Computed values

Compound & Symmetry & System & Theory & Distance from Al to its farthest first-shell neighbor [Å] & Volumetric strain [%] \\
\hline
monoclinic ordered In₀.₁₂₅Al₀.₈₇₅As₀.₈₇₅P₀.₁₂₅ & Cm, no. 8 & at 2 GPa & r²SCAN & 2.460 & -2.479 \\